DFT results

Formula, Symmetry, Case, Method, Remark, Result, measured
Sc8As4S3, R-3m, -, DFT (r2SCAN), -, volume per atom 20.1 Å^3/atom, -
Zn5Se4S, R3m, -, DFT (r2SCAN), -, position of the strongest infrared absorption band 210 cm⁻¹; absolute infrared intensity of the most intense band 588 km/mol; total intensity of the IR-active modes 1967 km/mol; highest infrared-active longitudinal optical mode frequency 328 cm⁻¹, -
ordered SrIn0.5Al3.5, P-4m2, -, DFT (r2SCAN), -, mean Bader atomic volume of strontium 20.1 Å³; mean Bader atomic volume of indium 30.2 Å³; mean Bader atomic volume of aluminum 22.9 Å³, -
Sr3La4Se8, C2/m, -, r2SCAN+rVV10, -, shortest La–Se distance 3.00 angstrom; shortest Sr–Se distance 3.06 angstrom, -
(1 1 0)-oriented Lu3Ru2Ge3 surface, Cmcm, 7.8 Å film, DFT (r2SCAN), -, E_vac − EF 3.60 eV, -
TaVRh2, P4/mmm, -, DFT (r2SCAN), -, volume per atom 14.7 Å^3/atom, -
YSi3, I4/mmm, -, DFT (r2SCAN), -, "TCR at 300 K 0.38 % per K; electrical resistivity at 77 K 5.2 micro-ohm cm; electrical resistivity ρ at 300 K of a 8 nm wire oriented along the most favourable of the three axes 47 micro-ohm cm; 300 K current-weighted mean free path of conduction electrons 5.3 nm; Drude momentum relaxation time at 300 K 7.0 fs; κe (Wiedemann–Franz, 300 K) 19 W m⁻¹ K⁻¹", -
ZnSnAsP, I-42d, random alloy, r2SCAN+rVV10, -, mean first-shell distance R for Zn–As pairs 2.45 angstrom; mean first-shell distance R for Zn–P pairs 2.37 angstrom; mean first-shell distance R for Sn–As pairs 2.60 angstrom; mean first-shell distance R for Sn–P pairs 2.53 angstrom, -
La3Ag9Al2, Immm, -, DFT (r2SCAN), -, La 5d projected DOS at the Fermi level (states/eV per La atom) 1.10; La 4f projected DOS at the Fermi level (states/eV per La atom) 0.12; Ag 4d projected DOS at the Fermi level (states/eV per Ag atom) 0.046; Al 3p projected DOS at the Fermi level (states/eV per Al atom) 0.66, -
Pt7PdGe2Si6, Pm, "neutral platinum vacancy (V_Pt) (site 2 of 7), 32-atom cell, from the pure elements", DFT (PBEsol), -, defect formation energy 2.25 eV, -
Ba2YS3, P-3m1, -, r2SCAN+rVV10, -, mean net atomic charge of Ba from Bader analysis 1.34 e; mean net atomic charge of Y from Bader analysis 1.89 e; mean net atomic charge of S from Bader analysis -1.52 e, -
Ni5Pd2, Ibam, (110) surface, DFT (r2SCAN), -, "molecular H2O adsorption energy (DFT, r2SCAN) -0.57 eV", -
Sc4ZrZn5, P4/mmm, -, DFT (r2SCAN), -, bulk modulus (K) 87.4 GPa, -
CaGa2I6, R3, -, r2SCAN+rVV10, -, volumetric mass density 4.37 g cm⁻³; energy above the convex hull of competing phases -17 meV per atom; cohesive energy of the solid 2.85 eV per atom, -
NbAu4, I4/mmm, -, PBEsol+SOC, -, E_f -0.12 eV per atom, -
Na3BeAlSi2O8, P21212, -, DFT (r2SCAN), -, vibrational free energy at 50 K 87 meV per atom; vibrational free energy at 100 K 85 meV per atom; vibrational free energy at 200 K 78 meV per atom; vibrational free energy at 298 K 65 meV per atom; vibrational free energy at 600 K -8 meV per atom; vibrational free energy at 1000 K -157 meV per atom, -
FeCo2Ni3Pt3, C2, transition: Curie, "r2SCAN linear response, Monte Carlo", -, linear-response Curie temperature TC 1158 K, -
SrCaYBiO6, P-1, electrons, r2SCAN with spin–orbit coupling, -, thermopower S with 1e+18 carriers/cm³ at 900 K -683 μV K⁻¹; thermopower S with 1e+19 carriers/cm³ at 900 K -486 μV K⁻¹; thermopower S with 1e+20 carriers/cm³ at 900 K -295 μV K⁻¹; thermopower S with 1e+21 carriers/cm³ at 900 K -133 μV K⁻¹, -
Fr4ZnAs2, R-3m, -, r2SCAN+rVV10, -, mean net atomic charge of Fr from Bader analysis 0.68 e; mean net atomic charge of Zn from Bader analysis 0.06 e; mean net atomic charge of As from Bader analysis -1.40 e, -
BaSi4O9, P321, "P on Si's site, site 6g at 0.15 0.66 0.41", r2SCAN with HSE06 band edges, -, (+/-) defect level above the top of the valence band 5.00 eV; (+/-) defect level below the bottom of the conduction band 1.46 eV, -
monoclinic NaSbS2, -, -, DFT (r2SCAN), -, energy above the ground-state hull 0.0 meV per atom; cohesive energy of the solid 3.19 eV per atom; volumetric mass density 3.56 g cm⁻³; formation enthalpy with spin-orbit coupling -0.802 eV per atom, "NaSbS2 (β, NaCl type, high-temperature modification, Fm-3m): density 3.54 g/cm³ (directly measured, not X-ray density)"
CeBrCl2, P21/m, -, r2SCAN+U, -, energy above the ground-state hull 0.0 meV per atom; volumetric mass density 4.33 g cm⁻³, -
NiRh2Ir, P4mm, -, DFT (r2SCAN), -, unscreened intraband plasma energy 7.34 eV; lowest of the three principal unscreened plasma energies 6.94 eV; position of the lowest plasmon resonance 8.81 eV; localised surface plasmon Q factor (−ε1/ε2) for 633 nm light 1.0; fraction of incident sunlight absorbed by an opaque specimen 19 %; light transmittance τv of a 10 nm layer 11 %, -
I4/mmm Pt2Si(101)/Pnma GeS(100), -, -, r2SCAN+rVV10, this method failed a lab check: work of separation, work of separation 1.13 J m-2, -